{"compound": "CaMgTi2O6", "space_group": "C2/c", "method": "r2SCAN", "G-modulus [GPa]": 33.7, "Young's modulus E [GPa]": 88.6, "Poisson's ratio (μ)": 0.32, "density [g/cc]": 3.40, "hydrostatic bulk modulus [GPa]": 70.1, "elastic anisotropy (universal index)": 1.8}
{"compound": "Zn3PtCa", "space_group": "Cmcm, No. 63", "method": "r2SCAN", "reflectivity for light of wavelength 450 nm [%]": 68, "reflectivity for light of wavelength 550 nm [%]": 77, "reflectivity for light of wavelength 633 nm [%]": 76, "reflectivity for light of wavelength 650 nm [%]": 76}
{"compound": "NiCu5Cl12", "space_group": "C2/m, No. 12", "method": "r2SCAN+U+rVV10", "energy above the ground-state hull [meV/atom]": 13, "density [g/cc]": 3.57}
{"compound": "AuV4", "space_group": "I4/m, No. 87", "method": "PBEsol", "frequency of the lowest Γ-point optical mode (negative values denote imaginary frequencies) [cm-1]": 142.4}
{"compound": "La2NH3", "space_group": "C2/m, No. 12", "method": "r2SCAN", "average volume per atom [Å³ per atom]": 16.2}
{"compound": "W3S2", "space_group": "I4/mmm, No. 139", "method": "LDA", "DOS within ~0.2 eV of EF [states/eV per atom]": 0.737}
{"compound": "C7H10N2O5", "space_group": "P21, No. 4", "method": "r2SCAN+rVV10", "energy above the ground-state hull [meV/atom]": 235, "cohesion energy [eV per atom]": 4.69, "density [g/cc]": 1.73}
{"compound": "AlSn4", "system": "(001) film, about 13 Å thick, with Ge for the outermost Sn", "method": "PBEsol", "average nearest-neighbor distance ⟨dNN⟩ [Å]": 2.755, "distance between the outermost atomic planes [Å]": 10.82, "distance from a substituted site to the nearest host atom in the film [Å]": 2.590}
{"compound": "MgK2Cl4", "space_group": "I4/mmm, No. 139", "system": "electron carriers", "method": "r2SCAN with spin–orbit coupling", "peak thermoelectric power factor per relaxation time at 300 K [×10¹⁰ W/(m K² s)]": 2.7, "peak thermoelectric power factor per relaxation time at 600 K [×10¹⁰ W/(m K² s)]": 7.4, "peak thermoelectric power factor per relaxation time at 900 K [×10¹⁰ W/(m K² s)]": 13}
{"compound": "PdRuSc2", "space_group": "P4/mmm, No. 123", "method": "PBEsol", "stiffness matrix element C13 [GPa]": 92.56, "stiffness matrix element C33 [GPa]": 227.7, "stiffness matrix element C44 [GPa]": 54.94, "ν (Hill average)": 0.307, "longitudinal acoustic velocity (polycrystalline average) [km s⁻¹]": 5.492, "speed of sound (shear waves, polycrystal) [km s⁻¹]": 2.898}
{"compound": "cubic BaSnO3(100) covered by hexagonal CuAlO2(10-10)", "method": "r2SCAN+rVV10", "work of separation [J m⁻²]": 1.18, "shortest film–substrate distance [Å]": 1.99, "interface dipole [eV]": 1.20}
{"compound": "RhIrAsO6", "space_group": "P-31c", "method": "r2SCAN", "4d-projected electron count per Rh site in the occupied bands": 7.3, "EF-referenced center of mass of the occupied Rh 4d partial DOS [eV]": -2.68, "5d-projected electron count per Ir site in the occupied bands": 6.7, "EF-referenced center of mass of the occupied Ir 5d partial DOS [eV]": -3.49, "4s-projected electron count per As site in the occupied bands": 0.7, "EF-referenced center of mass of the occupied As 4s partial DOS [eV]": -10.50}
{"compound": "Sn2MgCa2Li2Te6", "space_group": "R-3m, No. 166", "method": "r2SCAN", "G-modulus [GPa]": 23, "Young's modulus E [GPa]": 57}
{"compound": "Cu2O5As", "space_group": "Pc, No. 7", "method": "r2SCAN", "2p-projected electron count per O site in the occupied bands": 5.0, "mean energy of the filled oxygen 2p states measured from the valence band edge [eV]": -3.81}
{"compound": "RbAg3CdC6N6", "space_group": "P312, No. 149", "method": "r2SCAN", "Kurtz–Perry effective second-harmonic generation coefficient dKP [pm/V]": 0.10, "max. d_SHG (all polarizations parallel) [pm/V]": 0.14, "Miller's delta [pm/V]": 0.017}
{"compound": "In2Sr3P4", "space_group": "Pnnm, No. 58", "method": "r2SCAN+rVV10", "rms displacement of Sr along the a axis at 298 K [Å]": 0.123, "root-mean-square displacement of strontium atoms along b at 298 K [Å]": 0.097, "rms displacement of Sr along c at 298 K [Å]": 0.090, "rms displacement of In along the a axis at 298 K [Å]": 0.098, "root-mean-square displacement of indium atoms along b at 298 K [Å]": 0.086, "rms displacement of In along c at 298 K [Å]": 0.094}